Al₄BaS₇ (space group Pmn2₁), N_S defect, Wyckoff site 4b, x = 0.25, y = 0.17, z = 0.03, growth conditions minimizing the defect formation energy
functional: r²SCAN with HSE06 band edges
remark: further charges may be stable
E_form (EF at midgap): 0.84 eV

orthorhombic strontium bismuth niobate, F_O defect, 4a site at x = 0, y = 0.3, z = 0.46, growth conditions giving the lowest defect formation energy
functional: r²SCAN with HSE06 band edges
remark: further charges may be stable
E_form (EF at midgap): -0.68 eV